Simulation summary

ZrCrAl4 (Pmma) by DFT-r2SCAN → zirconium 4d density of states at the Fermi energy per eV per zirconium atom 0.55, chromium 3d density of states at the Fermi energy per eV per chromium atom 0.84, aluminum 3p density of states at the Fermi energy per eV per aluminum atom 0.17
Cu2GaBS4 (I-4), carriers: electrons by HSE06 with spin-orbit coupling where it matters, at 300 K → n-type DOS effective mass md* at the HSE06 level 0.76 m₀
TiN(100)/VS4(010) by r²SCAN+rVV10 → shortest nearest-neighbour distance across the interface 2.53 Å, interface dipole (ID) -0.912 eV
Sr2InN2 (Cmce) by DFT-r2SCAN → magnetization M 0.1 μ_B/atom
Hf2TeS6 (C2/m), Al substituting for Hf (Al_{Hf}), in the growth regime where the defect forms most readily by r²SCAN+rVV10 with HSE06 band edges (remark: further charges may be stable) → E_form at the VBM (q = -1) 1.09 eV
Mn5Co6Si (Immm), under biaxial strain of +4.5% in the (001) plane, other dimensions fixed by DFT-PBEsol (remark: doubtful) → D(E) averaged from about 0.4 eV below to about 0.4 eV above EF 0.830 states/eV per atom, electron spin polarization in an energy window around EF 57.70 %, ΔE vs. the undeformed cell 67.11 meV atom⁻¹
SrMgSi (P42/mmc) by SevenNet-0 (machine-learned potential) → lowest optical-branch frequency at the BZ center (negative for an imaginary mode) 71.10 cm^-1
kusachiite (copper bismuth oxide) by SevenNet-0 (machine-learned potential) (remark: not the ground state) → heat of formation -1.1 eV/atom
palladium monogermanide (P213), P = 10 GPa by DFT (LDA) → calculated band-gap energy 0.0 eV
NaLuPd6O8 (Pm-3), dilute limit of Mo doping by DFT-r2SCAN (remark: it replaces Lu) → enthalpy of solution at saturation 3.76 eV, misfit volume ΔV -0.5 Å³ per solute atom, solute magnetic moment 1.3 μB
lithium perrhenate (P-1), (010) slab, terminated by O over LiReO (out of Li2ReO2), half a layer of O and LiO4, from the bulk band edges by DFT-HSE06 → surface ionization energy 9.2 eV
BaMgCoF6 (C2/c) by r²SCAN+U (remark: without LO-TO splitting) → highest optical phonon frequency at Γ 524 cm^-1